DFT results

cubic BAs | r2SCAN | cell volume V: 109.5 Å³ | number of atoms in the cell: 8
Al₂SbP (Cm, no. 8) | PBE | unit cell volume (24 atoms): 601.8 Å³
LiGa₃As₂Te₂ (P-4m2, no. 115) | PET-OMat-S (machine-learned potential) | unit-cell volume: 215.3 Å³ | number of formula units Z: 1 | volume per atom: 26.92 Å³
WMoTe4 (P-3m1) | rev-vdW-DF2 | unit cell volume: 304.9 Å³ | number of formula units Z: 2 | volume per atom: 25.41 Å³
InGa₃Se₃S (P3m1, no. 156) | r2SCAN+rVV10 | conventional cell volume: 198.9 Å³ | number of formula units Z: 1 | volume per atom: 24.86 Å³
NaLiBa2P2 (P-62m) | PBE+D3(BJ) | unit cell volume (18 atoms): 475.0 Å³
RbLuO₂ (R-3m, no. 166) | PBEsol | unit cell volume (hexagonal axes): 192.3 Å³ | number of atoms in the cell: 12
LaPt (Cmcm) | r2SCAN | unit cell volume (Z = 4): 202.4 Å³
U₂TiO₆ (Ccce, no. 68) | r2SCAN | cell volume V: 457.9 Å³ | number of atoms in the cell: 36 | volume per atom: 12.72 Å³
LiZnSi (P6₃/mmc, no. 194) | r2SCAN | volume of the conventional unit cell (Z = 2): 91.50 Å³ | volume per atom: 15.25 Å³
In₂TeSe (P-6m2, no. 187) | r2SCAN+rVV10 | conventional cell volume (8 atoms): 259.7 Å³
VW₂C₂ (Immm, no. 71) | r2SCAN | cell volume (10 atoms): 111.3 Å³
TaNbRe₂ (C2/m, no. 12) | PBEsol | cell volume V: 126.9 Å³ | number of formula units Z: 2
InGaAlAs3 (P3m1) | SevenNet-0 (machine-learned potential) | unit cell volume: 153.4 Å³ | number of atoms in the cell: 6 | volume per atom: 25.57 Å³
Hf₃Zr₂CN₄ (R3m, no. 160) | PET-OMat-S (machine-learned potential) | volume of the conventional unit cell (hexagonal axes, 30 atoms): 361.2 Å³
rhombohedral CsGeCl3 (R3m) | rev-vdW-DF2 | unit cell volume (hexagonal axes): 464.8 Å³ | number of atoms in the cell: 15 | volume per atom: 30.99 Å³
Nb₄MoGe₃ (I4/mcm, no. 140) | SevenNet-0 (machine-learned potential) | volume of the unit cell: 533.5 Å³ | number of formula units Z: 4
Li₂RhSb (F-43m, no. 216) | SevenNet-0 (machine-learned potential) | volume of the conventional unit cell (Z = 4): 247.7 Å³
Cs₂SnCl₄Br₂ (I4/mmm, no. 139) | PBEsol | cell volume V: 582.1 Å³ | number of formula units Z: 2
Ta₂CoB₂ (P4/mbm, no. 127) | r2SCAN | unit cell volume (Z = 2): 111.7 Å³
Mg₆SSe₅ (R3, no. 146) | r2SCAN | volume of the conventional unit cell (hexagonal axes): 923.6 Å³ | number of formula units Z: 3 | volume per atom: 25.66 Å³
FePt₆Al (P4/mmm, no. 123) | r2SCAN | conventional cell volume: 117.5 Å³ | number of atoms in the cell: 8
Pd₈CuAu (Cmmm, no. 65) | BEEF-vdW | unit cell volume (Z = 2): 314.7 Å³ | volume per atom: 15.73 Å³
RbBaLaWO₆ (R3, no. 146) | r2SCAN | conventional cell volume (hexagonal axes, Z = 3): 478.2 Å³